{"compound": "Sc2Co3Sn", "space_group": "P6_3/mmc", "method": "r2SCAN meta-GGA", "ΔH_f [eV atom⁻¹]": -0.34}
{"compound": "WPt3Zn2", "space_group": "P4/mmm", "method": "rev-vdW-DF2", "ΔH_f [eV atom⁻¹]": -0.45}
{"compound": "BaSr4Te5", "space_group": "I4/mmm", "method": "r²SCAN+rVV10", "ΔH_f [eV atom⁻¹]": -2.04}
{"compound": "Cs2ReBr5F", "space_group": "I4mm", "method": "r²SCAN+rVV10", "ΔH_f [eV atom⁻¹]": -1.50}